GGA-PBE run on Co₂Nb₃Ni₂Si₅ in Pmm2, no. 25 finished: conventional cell volume = 177.0 Å³, number of formula units Z = 1
r²SCAN run on FeNbZr in Amm2, no. 38 finished: volume of the unit cell (24 atoms) = 421.2 Å³
GGA-PBE run on AgF₆Mn in P1̄, no. 2 finished: unit cell volume (16 atoms) = 224.2 Å³
GGA-PBEsol run on cubic perovskite CaO₃Ti finished: unit cell volume = 57.01 Å³, number of formula units Z = 1
SevenNet-l3i5 (machine-learned potential) run on AuMgPdY in F4̄3m, no. 216 finished: cell volume V = 323.4 Å³, number of formula units Z = 4, volume per atom = 20.21 Å³
r²SCAN run on BaPdZn2 in R-3m finished: unit-cell volume (hexagonal axes, 12 atoms) = 289.4 Å³
r2SCAN+rVV10 run on perovskite F₃KZn finished: volume of the unit cell = 65.30 Å³, number of formula units Z = 1
r2SCAN+rVV10 run on CuGaMgTe₃ in Cm, no. 8 finished: conventional cell volume (Z = 2) = 348.2 Å³